Crystal & Space group & Method & Result \\
\hline
MnP-type CoAs & - & r2SCAN & single-crystal elastic constant C11 288 GPa; single-crystal elastic constant C12 127 GPa; single-crystal elastic constant C13 115 GPa; single-crystal elastic constant C22 273 GPa; single-crystal elastic constant C23 100 GPa; single-crystal elastic constant C33 226 GPa \\
cuspidine (Ca4Si2O7F2) & - & r2SCAN & single-crystal elastic constant C11 165 GPa; single-crystal elastic constant C12 59.9 GPa; single-crystal elastic constant C13 61.2 GPa; single-crystal elastic constant C22 165 GPa; single-crystal elastic constant C23 61.1 GPa; single-crystal elastic constant C33 150 GPa \\
La3Au2Sn2 & C2/m & r2SCAN & single-crystal elastic constant C11 99.4 GPa; single-crystal elastic constant C12 52.9 GPa; single-crystal elastic constant C13 44.1 GPa; single-crystal elastic constant C22 96.4 GPa; single-crystal elastic constant C23 55.8 GPa; single-crystal elastic constant C33 103 GPa \\
rhombohedral Mo3N2 & R-3c & r2SCAN & single-crystal elastic constant C11 547 GPa; single-crystal elastic constant C12 207 GPa; single-crystal elastic constant C13 242 GPa; single-crystal elastic constant C33 505 GPa; single-crystal elastic constant C44 138 GPa; single-crystal elastic constant C14 -2.0 GPa \\
Hg3TeSe2 & Cc & r2SCAN+rVV10 & single-crystal elastic constant C44 11.1 GPa; single-crystal elastic constant C55 10.8 GPa; single-crystal elastic constant C66 15.5 GPa; single-crystal elastic constant C15 6.2 GPa; single-crystal elastic constant C25 -5.9 GPa; single-crystal elastic constant C35 -0.3 GPa \\
triclinic GaIrLa3 & P-1 & r2SCAN & single-crystal elastic constant C11 68.3 GPa; single-crystal elastic constant C12 34.6 GPa; single-crystal elastic constant C13 32.7 GPa; single-crystal elastic constant C22 73.3 GPa; single-crystal elastic constant C23 29.0 GPa; single-crystal elastic constant C33 70.3 GPa \\
triclinic XeF2N2O4 & P-1 & r2SCAN+rVV10 & single-crystal elastic constant C11 30.2 GPa; single-crystal elastic constant C12 8.3 GPa; single-crystal elastic constant C13 9.5 GPa; single-crystal elastic constant C22 22.1 GPa; single-crystal elastic constant C23 10.7 GPa; single-crystal elastic constant C33 22.4 GPa \\
Co2IrO6 & P42/mnm & r2SCAN+U & single-crystal elastic constant C11 313 GPa; single-crystal elastic constant C12 270 GPa; single-crystal elastic constant C13 172 GPa; single-crystal elastic constant C33 564 GPa; single-crystal elastic constant C44 149 GPa; single-crystal elastic constant C66 251 GPa \\
ZnBeGe2N4 & I-4 & r2SCAN & single-crystal elastic constant C11 295 GPa; single-crystal elastic constant C12 138 GPa; single-crystal elastic constant C13 149 GPa; single-crystal elastic constant C33 314 GPa; single-crystal elastic constant C44 172 GPa; single-crystal elastic constant C66 164 GPa \\
wurtzite-kesterite ZnCu2SiS4 & - & r2SCAN & single-crystal elastic constant C44 36.7 GPa; single-crystal elastic constant C55 34.1 GPa; single-crystal elastic constant C66 32.3 GPa; single-crystal elastic constant C15 0.1 GPa; single-crystal elastic constant C25 0.2 GPa; single-crystal elastic constant C35 -0.2 GPa \\
orthorhombic ZnBiSr2O5 & Cmc2_1 & r2SCAN & single-crystal elastic constant C44 47.7 GPa; single-crystal elastic constant C55 40.8 GPa; single-crystal elastic constant C66 50.6 GPa \\
Sr2MnGaO5 & Ima2 & r2SCAN+U & single-crystal elastic constant C11 183 GPa; single-crystal elastic constant C12 106 GPa; single-crystal elastic constant C13 92.2 GPa; single-crystal elastic constant C22 195 GPa; single-crystal elastic constant C23 67.5 GPa; single-crystal elastic constant C33 227 GPa \\
monoclinic SrHPO3·H2O & P2_1/c & r2SCAN+rVV10 & single-crystal elastic constant C46 -6.2 GPa \\
Sr8Sn2Si & C2/m & r2SCAN & single-crystal elastic constant C46 0.7 GPa \\
orthorhombic Zn5Rh6Mo & Cmmm & r2SCAN & single-crystal elastic constant C44 104 GPa; single-crystal elastic constant C55 104 GPa; single-crystal elastic constant C66 47.5 GPa \\
monoclinic Y2CaTe2Se2 & P2/m & r2SCAN+rVV10 & single-crystal elastic constant C46 8.4 GPa \\